Computed values

[r2SCAN] K₂N₂Cl (C2/m): first peak position above the first inflection point = 0.5 eV